Calculations on orthorhombic Ba3BP3O12 (Ibca, no. 73) (gap: HSE06, wavelength: 589, thickness: 500) with r2SCAN yield a calculated Kane energy of the transition across the least direct gap of 0.00 eV.